Calculations on Ga2(HPO3)3 (P63/m) with r2SCAN yield a quadrupole coupling size (H) of 0.124 MHz, a highest NQR line (H) of 0.093 MHz, a field gradient Vzz (P) of -2.99 ×10²¹ V/m² and a field gradient's asymmetry (P) of 0.43.
With r2SCAN, we obtain for KRh₂SbAs (I4mm, No. 107) a quadrupole coupling size (As) of 31.5 MHz and a highest NQR line (As) of 15.7 MHz.
With r2SCAN, we obtain for ZnIn₂Ga₈ (P4/mmm, No. 123) a quadrupole coupling size (In) of 6.66 MHz and a highest NQR line (In) of 1.11 MHz.
Calculations on ScNbNi₂Sn₂ (R3m, No. 160) with r2SCAN yield a quadrupole coupling size (Nb) of 20.0 MHz and a highest NQR line (Nb) of 3.34 MHz.
With r²SCAN+U, we obtain for LuPuO₄ (P4/mmm, No. 123) a quadrupole coupling size (O) of 1.99 MHz and a highest NQR line (O) of 0.533 MHz.
Calculations on LiMnO₄·3H₂O (P6₃mc, No. 186) with r²SCAN+rVV10 yield a quadrupole coupling size (Mn) of 2.41 MHz, a highest NQR line (Mn) of 0.723 MHz, a field gradient Vzz (H) of 3.87 ×10²¹ V/m², a field gradient's asymmetry (H) of 0.12, a quadrupole coupling size (H) of 0.267 MHz and a highest NQR line (H) of 0.208 MHz.
Calculations on YCo₃ZnB (P6/mmm, No. 191) with r2SCAN yield a quadrupole coupling size (Zn) of 14.6 MHz, a highest NQR line (Zn) of 4.39 MHz, a field gradient Vzz (B) of -0.41 ×10²¹ V/m², a field gradient's asymmetry (B) of 0.00, a quadrupole coupling size (B) of 0.400 MHz and a highest NQR line (B) of 0.200 MHz.
Calculations on Mg6ZnCoO8 (P4/mmm) with r²SCAN+U yield a quadrupole coupling size (Co) of 109 MHz and a highest NQR line (Co) of 23.3 MHz.
With r2SCAN, we obtain for Y₃Mg₃PtCuGa (P6̄, No. 174) a quadrupole coupling size (Ga) of 12.5 MHz and a highest NQR line (Ga) of 6.27 MHz.
With r2SCAN, we obtain for LaGaGe₂O₇ (P2₁/c, No. 14) a quadrupole coupling size (Ga) of 18.5 MHz and a highest NQR line (Ga) of 10.3 MHz.
Calculations on MgV2O6 (C2/c) with r2SCAN yield a quadrupole coupling size (V) of 4.86 MHz and a highest NQR line (V) of 1.03 MHz.
Calculations on Ba2TiOF6 (Cc) with r2SCAN yield a quadrupole coupling size (O) of 0.780 MHz and a highest NQR line (O) of 0.233 MHz.